DFT results

| formula | symmetry | system | method | remark | result |
|---|---|---|---|---|---|
| cadmium germanium arsenide (100)/palladium(II) selenide (001) | - | - | r2SCAN+rVV10 with HSE06 band edges | - | VBO (film relative to the substrate) 0.472 eV; CBO (film relative to the substrate) 0.0181 eV |
| CsHgHF₆ | Cm | - | HSE06 | - | calculated energy band gap 2.01 eV |
| Zr7Co2Pt2 | Imm2 | - | r²SCAN | - | maximum ρλ over the transport axes 45.4 ×10⁻¹⁶ Ω m² |
| Mg₂TeI₂ | R3̄m | (0001) slab | r2SCAN+rVV10 | - | surface semilocal EA 3.49 eV; surface semi-local DFT ionization potential (IP) 5.65 eV |
| Sc₄CuAl₃ | P4/mmm | - | r²SCAN | - | B0 84 GPa |
| Au2Bi on Si(110) | - | - | r²SCAN | - | interface energy 0.46 J/m^2 |
| crystalline Hf3AlC4 on amorphous HfO2 with 7 O/nm² between them | - | - | r2SCAN with HSE06 band edges | a learned potential made the glass; doubtful | hole injection barrier 4.109 eV |
| Ca₄AlGe₃ | Pmm2 | - | r²SCAN | - | shear modulus G 36.8 GPa; E-modulus 88.0 GPa; Poisson's ratio σ 0.20; theoretical density 3.30 g/cm3; K 48.3 GPa; universal anisotropy 0.10 |